DFT results

DFT-LDA gives URuSb2 [P4/nmm] a unit cell volume (Z = 2) of 164.7 Å³.

HSE predicts that MgMnTi2O6 [R3] has a unit cell volume (hexagonal axes, 30 atoms) of 314.7 Å³.

MACE-MPA-0 (machine-learned potential) gives ScCu2O4 [I4_1/a] a unit cell volume of 285.0 Å³ and a number of formula units Z of 4.

r²SCAN gives Y3Th5Co5Si9 [Amm2] a unit cell volume of 909.9 Å³, a number of formula units Z of 2 and a volume per atom of 20.68 Å³.

BEEF-vdW gives FePd4In5 [P4/mmm] a unit cell volume (Z = 1) of 182.4 Å³ and a volume per atom of 18.24 Å³.

r²SCAN predicts that ZnO2 [Pa-3] has a unit cell volume (Z = 4) of 116.4 Å³ and a volume per atom of 9.697 Å³.

r2SCAN+rVV10 predicts that CdZn3(CN2)4 [C2] has a unit cell volume of 434.9 Å³ and a number of atoms in the cell of 32.

AM05 gives K2PdS2 [Cmc2_1] a unit cell volume of 496.9 Å³ and a number of atoms in the cell of 20.

BLYP gives Ba2HfO4 [I4/mmm] a unit cell volume (14 atoms) of 247.8 Å³.

r2SCAN+U gives FeAlBO4 [Pnma] a unit cell volume (28 atoms) of 252.3 Å³.

r²SCAN predicts that LiCuCo4O8 [F-43m] has a unit cell volume of 507.9 Å³, a number of atoms in the cell of 56 and a volume per atom of 9.070 Å³.

GGA-PBEsol predicts that Be2SnPbAs4 [I-4] has a unit cell volume (Z = 2) of 359.5 Å³ and a volume per atom of 22.47 Å³.

GGA-PBE gives Hf2W2C3N [P63/mmc] a unit cell volume of 179.7 Å³ and a number of formula units Z of 2.

r²SCAN predicts that CdSnO3 [P2_1/m] has a unit cell volume (10 atoms) of 149.9 Å³ and a volume per atom of 14.99 Å³.

r²SCAN predicts that Nb4GaB [P4/mcc] has a unit cell volume of 184.7 Å³, a number of atoms in the cell of 12 and a volume per atom of 15.39 Å³.

r²SCAN predicts that CaMgCuGa [C2/m] has a unit cell volume (16 atoms) of 332.3 Å³.